Q: What does DFT-r2SCAN give for TiMn3N4 (space group P4/mmm)?
A: The volume of the conventional unit cell is 74.88 Å³, the number of formula units Z is 1 and the volume per atom is 9.360 Å³.

Task: estimate the r²SCAN+D3(BJ) result for NbS2 (niobium(IV) sulfide) (space group P63/mmc).
Answer: volume of the conventional unit cell (12 atoms) 228.7 Å³

Task: estimate the BEEF-vdW result for Sr4Cl3FAt4 (space group I-42m).
Answer: volume of the conventional unit cell 814.2 Å³ and number of formula units Z 2

Task: estimate the DFT-r2SCAN result for In3S4 (space group Fd-3m).
Answer: volume of the conventional unit cell (56 atoms) 1349 Å³

Q: What does r²SCAN+U give for TiLuO3 perovskite?
A: The volume of the conventional unit cell (Z = 4) is 225.6 Å³ and the volume per atom is 11.28 Å³.

Q: What does DFT-PBEsol give for Ga2AlAs3 (space group Cmc21)?
A: The volume of the conventional unit cell is 551.9 Å³ and the number of formula units Z is 4.

Q: What does r²SCAN+rVV10 give for TlAgAsTe2 (space group P21/c)?
A: The volume of the conventional unit cell (20 atoms) is 592.2 Å³.

Task: estimate the MS-PBEl result for RuTiSrBaO6 (space group F-43m).
Answer: volume of the conventional unit cell (Z = 4) 507.1 Å³